Computed values

Compound	Symmetry	Functional	Remark	Result
La2AlBN4	I-4, #82	HSE06	-	conventional cell volume (16 atoms) 197.3 Å³
Mg2HgSnSe4	Pmm2, #25	WC	-	volume of the unit cell (Z = 1) 183.9 Å³
Cs2NiBr5	I4mm	PBEsol	-	volume of the conventional unit cell (16 atoms) 568.6 Å³
ordered CdSe0.5Te0.5	P2, #3	PBEsol	-	unit cell volume 327.9 Å³; number of atoms in the cell 12
Nb15MoO40F	C2	r2SCAN	-	unit-cell volume (Z = 2) 1589 Å³; volume per atom 13.94 Å³
Cs2CdZnF6	Fm-3m	PET-MAD-S 1.6 (machine-learned potential)	-	volume of the conventional unit cell 652.0 Å³; number of formula units Z 4; volume per atom 16.30 Å³
PbBiO3	Pm-3m, #221	SevenNet-l3i5 (machine-learned potential)	-	unit cell volume 83.40 Å³; number of formula units Z 1
RbScCuN2	P-4m2, #115	PBEsol	doubtful	unit cell volume 91.91 Å³; number of atoms in the cell 5; volume per atom 18.38 Å³